Simulation summary

Ca3SiO (I41/a) was studied in r2SCAN+rVV10, where its unit cell volume (160 atoms) equals 3942 Å³.
Au6Sn2Bi3Sb (Amm2) was studied in DFT-PBEsol, where its unit cell volume (Z = 2) equals 570.9 Å³.
Within r2SCAN-L, thallium(I) telluride (P-3m1) is found to have a unit cell volume of 111.9 Å³, a number of formula units Z of 1 and a volume per atom of 37.30 Å³.
Within DFT-PBEsol, Au4CaSb2 (R-3m) is found to have a unit cell volume (hexagonal axes, Z = 3) of 451.5 Å³.
antiperovskite Y3TlC was studied in DFT (r2SCAN), where its unit cell volume (5 atoms) equals 118.4 Å³.
MgScAg2 (Fm-3m) was studied in DFT (LDA), where its unit cell volume (Z = 4) equals 282.7 Å³ and its volume per atom equals 17.67 Å³.
Within DFT-PBEsol, TiNb5Ge2 (Amm2) is found to have a unit cell volume of 263.6 Å³, a number of atoms in the cell of 16 and a volume per atom of 16.48 Å³.
FeNi9In2 (P4/mmm) was studied in DFT (r2SCAN), where its unit cell volume (12 atoms) equals 144.7 Å³.
LiLaTiNbO6 (F-43m) was studied in SevenNet-0 (machine-learned potential), where its unit cell volume equals 500.9 Å³ and its number of formula units Z equals 4.
Within DFT-PBE, Sn3Si5 (R3m) is found to have a unit cell volume (hexagonal axes) of 622.8 Å³ and a number of formula units Z of 3.
Within r2SCAN+rVV10, chromium(II) bromide (P42/mnm) is found to have a unit cell volume (Z = 2) of 161.9 Å³.
HgZnSe2 (I-42d) was studied in DFT-PBEsol, where its unit cell volume (16 atoms) equals 405.3 Å³ and its volume per atom equals 25.33 Å³.
Ti4OsBi2 (I4/mcm) was studied in DFT-PBEsol, where its unit cell volume (28 atoms) equals 552.4 Å³.
Within r2SCAN+rVV10, C3H20N4O10 (Fmm2) is found to have a unit cell volume (148 atoms) of 1145 Å³ and a volume per atom of 7.739 Å³.
Within DFT-PBE, Cd3STe2 (P-3m1) is found to have a unit cell volume of 156.4 Å³ and a number of formula units Z of 1.
NbTaB2 (Pmc21) was studied in DFT-PBEsol, where its unit cell volume equals 89.41 Å³, its number of formula units Z equals 2 and its volume per atom equals 11.18 Å³.
Within HSE06+D3(BJ), SrThBr6 (C2/m) is found to have a unit cell volume (Z = 2) of 580.4 Å³.
Zr2CuAuIn2 (P-4m2) was studied in DFT (r2SCAN), where its unit cell volume (Z = 1) equals 127.8 Å³.
Within PET-OMat-S (machine-learned potential), Cs3As2I9 (P-3m1) is found to have a unit cell volume of 645.9 Å³ and a number of atoms in the cell of 14.
Os2Ge3 (Pbcn) was studied in DFT (r2SCAN), where its unit cell volume equals 616.4 Å³, its number of formula units Z equals 8 and its volume per atom equals 15.41 Å³.
Within DFT-PBE, Sr2NbN3 (Cmc21) is found to have a unit cell volume (24 atoms) of 456.5 Å³.
Hg6S2Te3Se (P1) was studied in PET-MAD-S 1.6 (machine-learned potential), where its unit cell volume (12 atoms) equals 373.9 Å³.
Ge5Si3 (R3m) was studied in MACE-MPA-0 (machine-learned potential), where its unit cell volume (hexagonal axes) equals 530.4 Å³ and its number of atoms in the cell equals 24.
Within DFT-PBEsol, LiNbSe3 (R-3c) is found to have a unit cell volume (hexagonal axes) of 659.5 Å³, a number of formula units Z of 6 and a volume per atom of 21.98 Å³.
YScCTe (P-3m1) was studied in DFT (r2SCAN), where its unit cell volume equals 162.7 Å³ and its number of atoms in the cell equals 8.
KCu3Ni3Sc(P2O7)4 (P1) was studied in r2SCAN+U, where its unit cell volume (Z = 1) equals 495.9 Å³ and its volume per atom equals 11.27 Å³.
TaNbW8Mo2 (Cm) was studied in hybrid DFT (HSE06), where its unit cell volume equals 384.6 Å³ and its number of formula units Z equals 2.
Within GFN1-xTB (tight binding), zinc-blende SiGe is found to have a unit cell volume of 185.1 Å³ and a number of atoms in the cell of 8.
Li2PbGeS4 (I-42m) was studied in hybrid DFT (HSE06), where its unit cell volume equals 333.3 Å³ and its number of atoms in the cell equals 16.
Within MEAM (force field), Fe4Co3Ni (Im-3m) is found to have a unit cell volume of 185.6 Å³, a number of formula units Z of 2 and a volume per atom of 11.60 Å³.
Within hybrid DFT (HSE06), ScRhNi2 (P4/mmm) (remark: doubtful: it relaxed to a cell whose proportions differ from the given one's by over 8%) is found to have a unit cell volume of 55.43 Å³ and a number of formula units Z of 1.
Ti3Ir2Pt (P4/mmm) was studied in DFT (r2SCAN), where its unit cell volume (Z = 1) equals 90.30 Å³.